Calculated properties

Task: estimate the r²SCANh result for Ba7 O24 Sr1 Zn16 (Fmmm).
Answer: total spin moment 0.00 μB/formula unit

Task: estimate the r²SCAN+rVV10 result for KOH·5H₂O (P1).
Answer: net magnetic moment 0.00 μB/formula unit

Q: What does DFT (PBEsol) give for Cu2SnGeO6 (Pmm2) (remark: not the ground state)?
A: The magnetic moment per formula unit is 2.0 μB.

Task: estimate the r2SCAN meta-GGA result for CaSeO4 (Pbcn).
Answer: total magnetic moment 0.00 μB per formula unit